DFT results

When Ga2Te3 in C2/m is calculated with vdW-DF2, the unit cell volume (20 atoms) is 729.3 Å³ and the volume per atom is 36.47 Å³.

We ran PBE+D3 on A-type lutetia and found that its unit cell volume (Z = 1) is 64.31 Å³.

We ran r2SCAN meta-GGA on monoclinic Ti₂Ta₃N₆ in C2/m and found that its unit cell volume is 233.9 Å³ and its number of formula units Z is 2.

We ran DFT (PBEsol) on monoclinic HfTa in Cm and found that its volume of the conventional unit cell is 234.2 Å³, its number of atoms in the cell is 12 and its volume per atom is 19.52 Å³.

We ran optB88-vdW on trigonal Zr₃S₄Se₂ in P3̄m1 and found that its cell volume (9 atoms) is 214.6 Å³.

We ran r2SCAN meta-GGA on monoclinic potassium yttrium carbonate (KY(CO₃)₂) in C2/c and found that its unit cell volume (40 atoms) is 520.0 Å³.

When triclinic SnGe₂SiSeS₇ in P1 is calculated with HSE06 hybrid DFT, the unit cell volume is 310.7 Å³ and the number of formula units Z is 1.

When orthorhombic MgY₂ in Cmcm is calculated with MEAM (force field), the unit cell volume is 346.9 Å³ and the number of formula units Z is 4.

When tetragonal potassium hexafluorophosphate (KPF₆) in I4/m is calculated with r2SCAN0, the conventional cell volume (16 atoms) is 280.0 Å³.

When tetragonal Ti₂Pt₈Zn₃InGa₂ in I4/mmm is calculated with r2SCAN meta-GGA, the unit cell volume is 483.0 Å³ and the number of formula units Z is 2.

We ran PET-OMat-S (machine-learned potential) on monoclinic Ni₆Ga₂In in C2/m and found that its cell volume is 227.2 Å³ and its number of formula units Z is 2.

We ran PET-MAD-S 1.6 (machine-learned potential) on triclinic Hf₇TiRu₂ in P1 and found that its volume of the unit cell is 195.6 Å³, its number of formula units Z is 1 and its volume per atom is 19.56 Å³.

We ran DFT (PBEsol) on orthorhombic iron(III) niobate (FeNbO₄) in Cmmm (remark: not the ground state) and found that its conventional cell volume is 132.2 Å³ and its number of atoms in the cell is 12.

When calcite-type gallium borate in R3̄c is calculated with MACE-MPA-0 (machine-learned potential), the unit cell volume (hexagonal axes) is 269.0 Å³, the number of formula units Z is 6 and the volume per atom is 8.967 Å³.

We ran HSE06 hybrid DFT on tetragonal Ni₅GaP in P4/mmm and found that its conventional cell volume is 78.62 Å³ and its number of atoms in the cell is 7.

When tetragonal LaSbOSe₂ in P4/nmm is calculated with rev-vdW-DF2, the cell volume V (Z = 2) is 240.9 Å³.

We ran PBE+D3(BJ) on orthorhombic mercury(II) oxide (HgO) in Imm2 (remark: doubtful) and found that its unit cell volume (Z = 2) is 69.96 Å³.

We ran r2SCAN meta-GGA on trigonal HfTi₂N₃ in P3̄m1 and found that its volume of the conventional unit cell is 61.46 Å³, its number of atoms in the cell is 6 and its volume per atom is 10.24 Å³.

When rhombohedral Ag₄TiGe₃Te₈ in R3̄m is calculated with r2SCAN meta-GGA, the cell volume (hexagonal axes, 48 atoms) is 1217 Å³ and the volume per atom is 25.36 Å³.

We ran r2SCAN meta-GGA on TiC in P63/mmc and found that its unit cell volume (12 atoms) is 124.1 Å³.

When Sn5GeAs4 in P3m1 is calculated with r2SCAN meta-GGA, the unit cell volume is 295.9 Å³ and the number of formula units Z is 1.

We ran DFT (PBEsol) on tetragonal Nb₂MnB₂ in P4/mbm and found that its unit cell volume is 110.3 Å³ and its number of formula units Z is 2.

We ran DFT (PBEsol) on tetragonal CsMnAs in P4/nmm and found that its unit cell volume is 208.7 Å³ and its number of atoms in the cell is 6.

When orthorhombic ordered ZrBr₂.₅Cl₀.₅ in Amm2 is calculated with vdW-DF3-opt2, the cell volume (16 atoms) is 469.9 Å³ and the volume per atom is 29.37 Å³.

We ran r2SCAN meta-GGA on TaNi2 in I4/mmm and found that its unit-cell volume (6 atoms) is 77.40 Å³.

When orthorhombic YNiAl₂ in Cmcm is calculated with vdW-DF-cx, the unit cell volume is 279.8 Å³ and the number of atoms in the cell is 16.

We ran r2SCAN meta-GGA on orthorhombic NaFeS₂ in Pbca and found that its volume of the conventional unit cell (Z = 8) is 714.6 Å³.

We ran optB86b-vdW on hexagonal molybdenum diselenide (MoSe₂) in P6̄2c and found that its conventional cell volume is 898.8 Å³, its number of atoms in the cell is 42 and its volume per atom is 21.40 Å³.

When HfZrN2Se in C2/m is calculated with SOGGA11, the unit cell volume is 298.9 Å³ and the number of atoms in the cell is 20.

When tetragonal ZrNb₂ in I4/mmm is calculated with DFT (PBEsol), the volume of the unit cell is 113.6 Å³, the number of atoms in the cell is 6 and the volume per atom is 18.94 Å³.

We ran r2SCAN meta-GGA on monoclinic Sc₆PS₅ in C2/m and found that its conventional cell volume is 430.3 Å³ and its number of formula units Z is 2.

When GaAl2B2P5 in Imm2 is calculated with DFT (PBEsol), the cell volume V (Z = 2) is 329.7 Å³ and the volume per atom is 16.48 Å³.